## orthorhombic ordered In$_{0.5}$Al$_{0.5}$N [No. 26], conduction electrons
PBEsol on HSE06 bands results
drift mobility μ$_{d}$ at room temperature: 800 cm²/(V s)
weighted mobility μ$_{w}$ at room temperature: 83 cm²/(V s)
diffusion constant at room temperature: 21 cm²/s
momentum scattering time (300 K): 100 fs
acoustic-phonon resistivity share ρ$_{ac}$/ρ to the nearest 5%: 25
transport effective mass at room temperature: 0.23 m_e

## wurtzite boron phosphide, hole carriers
PBEsol on HSE06 bands + spin-orbit coupling results
μ$_{drift}$ (∥ a, 300 K): 2200 cm²/(V s)
μ$_{drift}$ (∥ c, 300 K): 1700 cm²/(V s)